Zn3Se3·8H2O (P21); r2SCAN; cell volume V (60 atoms): 678.6 Å³
yttrium oxytungstate (P2₁2₁2₁, no. 19); r2SCAN; cell volume V (Z = 8): 933.8 Å³
Fe4 Ge1 Mn2 Si1 (R-3m, no. 166); r2SCAN; cell volume V (hexagonal axes): 279.8 Å³; number of formula units Z: 3
Nb3 Se2 (I4/mmm, no. 139); LDA; cell volume V (Z = 2): 185.3 Å³; volume per atom: 18.53 Å³
zirconium monosulfide (I4₁md, no. 109); GFN1-xTB (tight binding); cell volume V: 159.0 Å³; number of formula units Z: 4
BYNO (Fm-3m, no. 225); r2SCAN; cell volume V: 605.5 Å³; number of formula units Z: 4
Au2 O2 Se1 (I4/mmm, no. 139); PBE+D3; cell volume V (Z = 2): 148.2 Å³
Co2Al2Ge (P-3m1); LDA; cell volume V: 64.54 Å³; number of atoms in the cell: 5
Ca2FePtO6 (P21/c); r2SCAN; cell volume V (Z = 2): 223.6 Å³
B3 Cl1 O4 (Cmc2₁, no. 36); r2SCAN; cell volume V (32 atoms): 489.3 Å³
Co1 Ge1 Mn4 (Cmmm, no. 65); r2SCAN; cell volume V: 163.1 Å³; number of formula units Z: 2
AgYPo2 (R-3m); PBEsol; cell volume V (hexagonal axes): 359.0 Å³; number of atoms in the cell: 12
WMoS4 (P-6m2); PBE+D3(BJ); cell volume V: 104.1 Å³; number of formula units Z: 1
Al1 Co2 Rh1 (P4/mmm, no. 123); HISS; cell volume V (4 atoms): 51.00 Å³; volume per atom: 12.75 Å³
P2 Pd15 (R-3, no. 148); r2SCAN; cell volume V (hexagonal axes, Z = 3): 762.4 Å³; volume per atom: 14.95 Å³
C1 Se6 Sn2 (C222, no. 21); PBEsol; cell volume V: 590.9 Å³; number of atoms in the cell: 18; volume per atom: 32.83 Å³
ScMgZnIn (Pmmm); r2SCAN; cell volume V (4 atoms): 80.00 Å³
N5 Sc3 Y2 (R-3m, no. 166); PBE; cell volume V (hexagonal axes, 30 atoms): 384.0 Å³
Pd1 Rh1 (P3m1, no. 156); r2SCAN; cell volume V: 57.32 Å³; number of atoms in the cell: 4; volume per atom: 14.33 Å³
MnAl2 (Immm); r2SCAN; cell volume V (Z = 2): 83.46 Å³
F6 Ni1 Pt1 (R-3, no. 148); r²SCAN+U; cell volume V (hexagonal axes, Z = 3): 287.0 Å³
Pd1 Pt5 (P4/mmm, no. 123); HISS; cell volume V (Z = 1): 89.86 Å³
C2 Cd1 Ga1 V4 (P-6m2, no. 187); HSE06; cell volume V (8 atoms): 98.28 Å³
potassium tin tribromide (Pnma, no. 62); HSE06; cell volume V: 721.4 Å³; number of formula units Z: 4; volume per atom: 36.07 Å³
TaNb2SbO10 (Pm); vdW-DF-C09; cell volume V (14 atoms): 196.9 Å³
ordered Cd₀.₄Hg₀.₆Te (R3m, no. 160); PBEsol; cell volume V (hexagonal axes, 30 atoms): 1031 Å³
TaNbO4 (Pmmm); PBEsol; cell volume V (12 atoms): 140.1 Å³
Ca3C3I2 (Cmcm); r²SCAN+rVV10; cell volume V: 705.6 Å³; number of formula units Z: 4; volume per atom: 22.05 Å³
Al3 As1 P2 (Cc, no. 9); GFN1-xTB (tight binding); cell volume V: 513.9 Å³; number of atoms in the cell: 24
Si3 Ti1 V4 (I4/mcm, no. 140); MACE-MPA-0 (machine-learned potential); cell volume V: 429.2 Å³; number of formula units Z: 4
SrPbO3 (Imma); HSEsol; cell volume V: 286.2 Å³; number of formula units Z: 4; volume per atom: 14.31 Å³
Co1 In8 Sc2 (P4/mmm, no. 123); r2SCAN; cell volume V (Z = 1): 236.9 Å³; volume per atom: 21.54 Å³